Task: estimate the r²SCAN result for LaSc2S3 (P-3m1).
Answer: energy above hull (E_hull) 40 meV atom⁻¹, cohesive energy 5.66 eV atom⁻¹, N(EF) 0.55 per eV per atom, band-structure Sommerfeld coefficient γ_band 7.74 mJ/(mol K²) and crystal density 4.48 g/cm^3

Task: estimate the r²SCAN result for Al₃Ga₄MgCa₂ (P4̄m2).
Answer: energy above hull (E_hull) 35 meV atom⁻¹, cohesive energy 3.18 eV atom⁻¹, N(EF) 0.19 per eV per atom, band-structure Sommerfeld coefficient γ_band 4.6 mJ/(mol K²) and crystal density 3.74 g/cm^3

Q: What does r²SCAN give for W₂Hf₂C₃ (C2/m)?
A: The energy above hull (E_hull) is 87 meV atom⁻¹, the cohesive energy is 7.94 eV atom⁻¹, the N(EF) is 0.37 per eV per atom, the band-structure Sommerfeld coefficient γ_band is 6.02 mJ/(mol K²), the crystal density is 14.14 g/cm^3 and the ΔHf (incl. SOC) is -0.577 eV atom⁻¹.

Task: estimate the r2SCAN+rVV10 result for PaBaTl₂Se₄ (P2/m).
Answer: energy above hull (E_hull) 71 meV atom⁻¹, cohesive energy 4.43 eV atom⁻¹, N(EF) 0.21 per eV per atom, band-structure Sommerfeld coefficient γ_band 4.00 mJ/(mol K²), crystal density 7.03 g/cm^3 and ΔHf (incl. SOC) -1.319 eV atom⁻¹

Task: estimate the r²SCAN result for NiCaSi (P2₁/c).
Answer: energy above hull (E_hull) 0.0 meV atom⁻¹, cohesive energy 4.40 eV atom⁻¹, N(EF) 0.29 per eV per atom, band-structure Sommerfeld coefficient γ_band 2.07 mJ/(mol K²) and crystal density 3.79 g/cm^3

Q: What does r²SCAN give for YNiRh4Ga2 (P4/mmm)?
A: The energy above hull (E_hull) is 50 meV atom⁻¹, the cohesive energy is 5.14 eV atom⁻¹, the N(EF) is 0.25 per eV per atom, the band-structure Sommerfeld coefficient γ_band is 4.64 mJ/(mol K²) and the crystal density is 9.89 g/cm^3.

Q: What does r²SCAN give for Ti6CrGa5 (Immm)?
A: The energy above hull (E_hull) is 51 meV atom⁻¹, the cohesive energy is 4.24 eV atom⁻¹, the N(EF) is 0.53 per eV per atom, the band-structure Sommerfeld coefficient γ_band is 15.0 mJ/(mol K²) and the crystal density is 6.10 g/cm^3.

Task: estimate the r²SCAN result for CrMgON (P4/mmm).
Answer: energy above hull (E_hull) 419 meV atom⁻¹, cohesive energy 4.71 eV atom⁻¹, N(EF) 0.21 per eV per atom, band-structure Sommerfeld coefficient γ_band 1.96 mJ/(mol K²) and crystal density 4.78 g/cm^3

Task: estimate the r²SCAN result for FeZr₆As₂ (P6̄2m).
Answer: energy above hull (E_hull) 49 meV atom⁻¹, cohesive energy 5.66 eV atom⁻¹, N(EF) 0.65 per eV per atom, band-structure Sommerfeld coefficient γ_band 13.68 mJ/(mol K²) and crystal density 7.10 g/cm^3

Task: estimate the r²SCAN result for CuAg2ZnGa (Imm2).
Answer: energy above hull (E_hull) 73 meV atom⁻¹, cohesive energy 2.79 eV atom⁻¹, N(EF) 0.26 per eV per atom, band-structure Sommerfeld coefficient γ_band 3.05 mJ/(mol K²) and crystal density 8.88 g/cm^3

Task: estimate the r2SCAN+rVV10 result for BiY₆As₄ (Cmcm).
Answer: energy above hull (E_hull) 0.0 meV atom⁻¹, cohesive energy 5.26 eV atom⁻¹, N(EF) 0.34 per eV per atom, band-structure Sommerfeld coefficient γ_band 8.8 mJ/(mol K²), crystal density 5.95 g/cm^3 and ΔHf (incl. SOC) -1.544 eV atom⁻¹

Q: What does r²SCAN give for AgPt₂Ca₆ (Immm)?
A: The energy above hull (E_hull) is 48 meV atom⁻¹, the cohesive energy is 3.56 eV atom⁻¹, the N(EF) is 0.54 per eV per atom, the band-structure Sommerfeld coefficient γ_band is 11.52 mJ/(mol K²), the crystal density is 4.77 g/cm^3 and the ΔHf (incl. SOC) is -0.571 eV atom⁻¹.

Q: What does r²SCAN give for Ti2Nb2VB6 (Cmmm)?
A: The energy above hull (E_hull) is 104 meV atom⁻¹, the cohesive energy is 6.68 eV atom⁻¹, the N(EF) is 0.21 per eV per atom, the band-structure Sommerfeld coefficient γ_band is 5.4 mJ/(mol K²) and the crystal density is 5.93 g/cm^3.

Q: What does r²SCAN give for Zn₆Ag₂Pd (P6̄2m)?
A: The energy above hull (E_hull) is 86 meV atom⁻¹, the cohesive energy is 2.19 eV atom⁻¹, the N(EF) is 0.34 per eV per atom, the band-structure Sommerfeld coefficient γ_band is 7.29 mJ/(mol K²) and the crystal density is 8.79 g/cm^3.

Q: What does r²SCAN give for Pd₅SrP₃ (Cmcm)?
A: The energy above hull (E_hull) is 25 meV atom⁻¹, the cohesive energy is 4.32 eV atom⁻¹, the N(EF) is 0.35 per eV per atom, the band-structure Sommerfeld coefficient γ_band is 7.38 mJ/(mol K²) and the crystal density is 7.73 g/cm^3.

Q: What does r²SCAN give for ZrScS (P4/nmm)?
A: The energy above hull (E_hull) is 83 meV atom⁻¹, the cohesive energy is 5.56 eV atom⁻¹, the N(EF) is 0.79 per eV per atom, the band-structure Sommerfeld coefficient γ_band is 5.61 mJ/(mol K²) and the crystal density is 4.64 g/cm^3.

Q: What does r²SCAN give for Pt₅Ir₂Rh₅ (C2/m)?
A: The energy above hull (E_hull) is 50 meV atom⁻¹, the cohesive energy is 5.81 eV atom⁻¹, the N(EF) is 1.46 per eV per atom, the band-structure Sommerfeld coefficient γ_band is 41.3 mJ/(mol K²), the crystal density is 17.97 g/cm^3 and the ΔHf (incl. SOC) is 0.000 eV atom⁻¹.

Q: What does r²SCAN give for Ca7Ag2Au2 (Imm2)?
A: The energy above hull (E_hull) is 28 meV atom⁻¹, the cohesive energy is 2.92 eV atom⁻¹, the N(EF) is 0.67 per eV per atom, the band-structure Sommerfeld coefficient γ_band is 17.4 mJ/(mol K²), the crystal density is 4.55 g/cm^3 and the ΔHf (incl. SOC) is -0.456 eV atom⁻¹.

Q: What does r²SCAN give for InHf₂B (R3̄m)?
A: The energy above hull (E_hull) is 63 meV atom⁻¹, the cohesive energy is 5.84 eV atom⁻¹, the N(EF) is 0.43 per eV per atom, the band-structure Sommerfeld coefficient γ_band is 4.04 mJ/(mol K²), the crystal density is 10.61 g/cm^3 and the ΔHf (incl. SOC) is -0.512 eV atom⁻¹.

Task: estimate the r²SCAN result for Ga₁₃Mg₂ (R3̄m).
Answer: energy above hull (E_hull) 101 meV atom⁻¹, cohesive energy 2.65 eV atom⁻¹, N(EF) 0.40 per eV per atom, band-structure Sommerfeld coefficient γ_band 14.1 mJ/(mol K²) and crystal density 5.41 g/cm^3

Task: estimate the r²SCAN result for Al₂AgPd (P4/mmm).
Answer: energy above hull (E_hull) 66 meV atom⁻¹, cohesive energy 4.00 eV atom⁻¹, N(EF) 0.20 per eV per atom, band-structure Sommerfeld coefficient γ_band 1.88 mJ/(mol K²) and crystal density 7.38 g/cm^3

Q: What does r²SCAN give for Sn₂HfSc₃C₂ (P3m1)?
A: The energy above hull (E_hull) is 26 meV atom⁻¹, the cohesive energy is 5.84 eV atom⁻¹, the N(EF) is 0.38 per eV per atom, the band-structure Sommerfeld coefficient γ_band is 7.12 mJ/(mol K²), the crystal density is 6.64 g/cm^3 and the ΔHf (incl. SOC) is -0.816 eV atom⁻¹.

Q: What does r²SCAN give for Rh₂Cm₂O₇ (Fd3̄m)?
A: The energy above hull (E_hull) is 0.0 meV atom⁻¹, the cohesive energy is 5.63 eV atom⁻¹, the N(EF) is 0.28 per eV per atom, the band-structure Sommerfeld coefficient γ_band is 0.78 ×10⁻⁴ k_B/K per atom, the crystal density is 9.90 g/cm^3 and the total moment μ_tot is 12 μB per formula unit.

Q: What does r²SCAN give for NbRhGe (Pnma)?
A: The energy above hull (E_hull) is 0.0 meV atom⁻¹, the cohesive energy is 5.92 eV atom⁻¹, the N(EF) is 0.20 per eV per atom, the band-structure Sommerfeld coefficient γ_band is 1.38 mJ/(mol K²) and the crystal density is 9.66 g/cm^3.